## La8RuGa2 (C2/m)
r2SCAN results
average Bader volume per La atom: 28.4 Å³
average Bader volume per Ru atom: 31.5 Å³
average Bader volume per Ga atom: 33.8 Å³

## SrFeTeO6 (C2), for T = 600 K
r2SCAN+U results
frequency below which phonons contribute 50% of κ_L in 100 nm grains: 76 cm-1
frequency below which phonons contribute 90% of κ_L in 100 nm grains: 301 cm-1

## TiSb on AlGaAs2(001)
r2SCAN results
specific interfacial energy: 0.45 J m⁻²

## GeV2S5 (P-1)
r2SCAN+rVV10 results
ρ: 3.77 g cm⁻³
ΔE vs. competing phases: 81 meV atom⁻¹
cohesive energy E_c: 4.52 eV per atom

## Mg2FeIrP2 (Ibam)
r2SCAN results
maximum integrated spin magnetization within an atomic sphere: 1.54 Bohr magnetons

## MnIn2F6 (P-1)
r2SCAN+U results
stiffness coefficient c45: 5.5 GPa
stiffness coefficient c46: -0.8 GPa
stiffness coefficient c56: -1.1 GPa

## VHBrCl6 (P1)
r2SCAN+rVV10 results
modulus of the hydrogen nuclear quadrupole coupling e²Qq/h: 0.160 MHz
highest zero-field quadrupole resonance frequency of the H nuclei: 0.121 MHz
electric field gradient V_zz at Br: 125 ×10²¹ V/m²
bromine electric field gradient (EFG) asymmetry parameter: 0.04
modulus of the bromine nuclear quadrupole coupling e²Qq/h: 934 MHz
highest zero-field quadrupole resonance frequency of the Br nuclei: 467 MHz

## baddeleyite-type HfO2, In_Hf–Sn_Hf complex
PBE0 results
remark: the host may rearrange around In_Hf–Sn_Hf(+1)
trap level E_t − E_v (0/+): 0.71 eV

## BiGaO3 (Pbcm)
r2SCAN+U+rVV10 results
volume per atom: 14.2 Å³ per atom

## Li3Cr2UTe6 (C2/m)
r2SCAN+rVV10 results
net spin moment: 0.75 μB per atom

## KBa2TcO6 (P2_1/c)
r2SCAN results
hole mass along the b-axis: 3.8 mₑ
m* of holes at 10° from the a-axis: 9.3 mₑ
hole effective mass at 10 degrees from the direction perpendicular to the ab plane: 19 mₑ

## Rb2AgNbS4 (Fddd)
r2SCAN+rVV10 shifted to the HSE06 gap results
photon energy at which the direct absorption coefficient reaches 1 μm⁻¹: 3.20 eV
theoretical absorption onset relative to the band gap: 0.07 eV
photon energy at which the direct absorption coefficient reaches 10 μm⁻¹: 3.55 eV
linear absorption coefficient (direct transitions, 589 nm): 0.00 per μm
η_max of an ideal 0.5 μm thick solar cell (direct transitions only): 2.8 %

## SrGa4(112)/RuSb2(010) junction
r2SCAN+rVV10 results
remark: this method failed a lab check: work of separation
interface separation energy: 1.45 J m⁻²

## La3ScSb2 (Immm)
r2SCAN+rVV10 results
stiffness coefficient c11: 69.5 GPa
stiffness coefficient c12: 42.6 GPa
stiffness coefficient c13: 30.8 GPa
stiffness coefficient c22: 94.5 GPa
stiffness coefficient c23: 52.3 GPa
stiffness coefficient c33: 97.2 GPa

## Li3TaSSe3 (R3m)
PBEsol results
remark: without LO-TO splitting
ω_max(Γ): 447 cm-1

## Zr5Co (Cm)
r2SCAN results
zirconium 4d density of states at the Fermi energy per eV per zirconium atom: 1.02
cobalt 3d density of states at the Fermi energy per eV per cobalt atom: 0.61

## Cu2S (R-3m)
r2SCAN results
average Bader volume per Cu atom: 16.7 Å³
average Bader volume per S atom: 26.8 Å³

## C12H12CdO6 (C222_1)
r2SCAN+rVV10 results
stiffness coefficient c11: 24.3 GPa
stiffness coefficient c12: 16.6 GPa
stiffness coefficient c13: 12.5 GPa
stiffness coefficient c22: 54.5 GPa
stiffness coefficient c23: 13.7 GPa
stiffness coefficient c33: 16.1 GPa

## P42/mnm MnO2(100) on R-3 BaSnF6(11-20)
r2SCAN+rVV10 results
interface separation energy: 0.860 J m⁻²
shortest nearest-neighbour distance across the interface: 1.88 Å
interface dipole: 0.733 eV

## AgZn5 (Cmmm), [010] axis strained uniaxially by -2.25%
r2SCAN+rVV10 results
volume per atom: 14.3 Å³ per atom

## HfZr2Au (P4/mmm)
r2SCAN results
resistivity × MFP, worst axis: 25.1 ×10⁻¹⁶ Ω m²

## SrPbGeS4 (P21/m)
r2SCAN+rVV10 results
number of 6s electrons per lead atom in filled states: 2.0
Pb 6s-band center vs. VBM (occupied states): -6.92 eV
number of 6p electrons per lead atom in filled states: 1.4
number of 4s electrons per germanium atom in filled states: 1.2
Ge 4s-band center vs. VBM (occupied states): -9.97 eV
number of 4p electrons per germanium atom in filled states: 2.3

## Pnma SrGd2O4(100) on R-3m BaNiF6(11-20)
r2SCAN+rVV10 with HSE06 band edges results
remark: 4f levels left out
barrier height for holes going from SrGd2O4 to BaNiF6: 2.83 eV
barrier height for electrons going from BaNiF6 to SrGd2O4: 3.93 eV

## Na3AgS2 (Ibam)
r2SCAN results
density-of-states mass of conduction electrons: 0.42 mₑ
N_C (300 K): 6.8e+18 per cm³
energy separation to the next conduction band: 0.72 eV
hole effective mass: 1.6 mₑ
density-of-states mass m_d* for holes: 2.7 mₑ
valence-band effective DOS at 300 K: 1.1e+20 per cm³